DFT results

(011) Al2Au10Ca surface (space group Fmmm)
functional: r2SCAN
surface energy σ: 0.8 J/m^2

(001) C12H8MnN4S2 surface (space group C2/c), S termination above C and H
functional: r2SCAN+rVV10
surface energy σ: 0.2 J/m^2